DFT results

Measurements on Na (Im-3m) find a standard entropy of 51.05 J/(mol K) (298 K). r2SCAN gives Na (space group Im-3m) an entropy of lattice vibrations at 50 K of 9.5 J/(mol K), an entropy of lattice vibrations at 100 K of 22.4 J/(mol K), an entropy of lattice vibrations at 200 K of 38.3 J/(mol K), an entropy of lattice vibrations at 298 K of 48.0 J/(mol K), an entropy of lattice vibrations at 600 K of 65.3 J/(mol K) and an entropy of lattice vibrations at 1000 K of 78.0 J/(mol K).

r²SCAN+rVV10 predicts that SrP2S6 (space group C2/c) has an entropy of lattice vibrations at 50 K of 36.0 J/(mol K), an entropy of lattice vibrations at 100 K of 92.7 J/(mol K), an entropy of lattice vibrations at 200 K of 189.0 J/(mol K), an entropy of lattice vibrations at 298 K of 260.1 J/(mol K), an entropy of lattice vibrations at 600 K of 403.2 J/(mol K) and an entropy of lattice vibrations at 1000 K of 514.8 J/(mol K).

r2SCAN gives ullmannite-type NiSbSe an entropy of lattice vibrations at 50 K of 9.3 J/(mol K), an entropy of lattice vibrations at 100 K of 34.5 J/(mol K), an entropy of lattice vibrations at 200 K of 76.2 J/(mol K), an entropy of lattice vibrations at 298 K of 103.8 J/(mol K), an entropy of lattice vibrations at 600 K of 154.8 J/(mol K) and an entropy of lattice vibrations at 1000 K of 192.6 J/(mol K).

r2SCAN predicts that tantalum dioxide (TaO2) (space group No. 61) has an entropy of lattice vibrations at 50 K of 3.6 J/(mol K), an entropy of lattice vibrations at 100 K of 13.8 J/(mol K), an entropy of lattice vibrations at 200 K of 37.2 J/(mol K), an entropy of lattice vibrations at 298 K of 57.6 J/(mol K), an entropy of lattice vibrations at 600 K of 102.3 J/(mol K) and an entropy of lattice vibrations at 1000 K of 138.9 J/(mol K).